First-principles data

Formula, Space group, Functional, Result
Mg₁₄ZnGa, "Amm2, orthorhombic", DFT (r2SCAN), "electrons per atom (filled shells, Zn 3d) 10; band centre from the Fermi level (filled shells, Zn 3d) -7.46 eV; electrons per atom (filled shells, Ga 4s) 1.8; band centre from the Fermi level (filled shells, Ga 4s) -6.11 eV; electrons per atom (filled shells, Ga 4p) 3.6; band centre from the Fermi level (filled shells, Ga 4p) -2.72 eV"
AgAu₂Zn₆, "C2/m, monoclinic", DFT (r2SCAN), "electrons per atom (filled shells, Ag 4d) 9.9; band centre from the Fermi level (filled shells, Ag 4d) -5.32 eV; electrons per atom (filled shells, Au 5d) 9.8; band centre from the Fermi level (filled shells, Au 5d) -5.01 eV; electrons per atom (filled shells, Zn 3d) 10; band centre from the Fermi level (filled shells, Zn 3d) -7.55 eV"
Pd₇SnSi₂, "I4/mmm, tetragonal", DFT (r2SCAN), "electrons per atom (filled shells, Si 3p) 2.7; band centre from the Fermi level (filled shells, Si 3p) -4.57 eV"
Gd₃O₄Br, "Cmcm, orthorhombic", DFT (r2SCAN), "electrons per atom (filled shells, Br 4p) 5.4; band centre from the valence band top (filled shells, Br 4p) -1.87 eV"
C₇H₆OS, "P-1, triclinic", r2SCAN+rVV10, "electrons per atom (filled shells, C 2p) 2.8; band centre from the valence band top (filled shells, C 2p) -4.50 eV; electrons per atom (filled shells, H 1s) 0.7; band centre from the valence band top (filled shells, H 1s) -5.38 eV; electrons per atom (filled shells, O 2p) 4.6; band centre from the valence band top (filled shells, O 2p) -3.03 eV"
SrZn₂AsN, "Cmcm, orthorhombic", DFT (r2SCAN), "electrons per atom (filled shells, N 2p) 4.9; band centre from the valence band top (filled shells, N 2p) -2.21 eV"
Rb2PbW3O12, R-3m, DFT (r2SCAN), "electrons per atom (filled shells, W 5d) 3.0; band centre from the valence band top (filled shells, W 5d) -4.18 eV; electrons per atom (filled shells, O 2p) 4.9; band centre from the valence band top (filled shells, O 2p) -2.24 eV"
V2MoPt, P4/mmm, DFT (r2SCAN), "electrons per atom (filled shells, V 3d) 3.8; band centre from the Fermi level (filled shells, V 3d) -1.99 eV; electrons per atom (filled shells, Mo 4d) 5.4; band centre from the Fermi level (filled shells, Mo 4d) -2.30 eV; electrons per atom (filled shells, Pt 5d) 8.8; band centre from the Fermi level (filled shells, Pt 5d) -4.39 eV"
Ba2ZnGa3Sn4, P-4m2, DFT (r2SCAN), "electrons per atom (filled shells, Ga 4p) 2.3; band centre from the Fermi level (filled shells, Ga 4p) -3.74 eV; electrons per atom (filled shells, Sn 5s) 1.4; band centre from the Fermi level (filled shells, Sn 5s) -7.45 eV; electrons per atom (filled shells, Sn 5p) 3.0; band centre from the Fermi level (filled shells, Sn 5p) -2.97 eV"
CdO, "I4/mcm, tetragonal", DFT (r2SCAN), "electrons per atom (filled shells, Cd 4d) 9.9; band centre from the valence band top (filled shells, Cd 4d) -6.97 eV; electrons per atom (filled shells, O 2p) 5.3; band centre from the valence band top (filled shells, O 2p) -2.30 eV"
La2YAgS5, Cmc21, DFT (r2SCAN), "electrons per atom (filled shells, Ag 4d) 9.7; band centre from the valence band top (filled shells, Ag 4d) -3.84 eV; electrons per atom (filled shells, La 5d) 1.7; electrons per atom (filled shells, La 4f) 0.2; band centre from the valence band top (filled shells, La 4f) -2.30 eV; electrons per atom (filled shells, Y 4d) 1.8"
Ba₃CaMo₂O₉, "C2, monoclinic", r2SCAN+U, "electrons per atom (filled shells, Ba 5p) 5.9; band centre from the valence band top (filled shells, Ba 5p) -12.34 eV; electrons per atom (filled shells, Mo 4d) 3.5; band centre from the valence band top (filled shells, Mo 4d) -4.90 eV; electrons per atom (filled shells, O 2p) 5.0; band centre from the valence band top (filled shells, O 2p) -3.56 eV"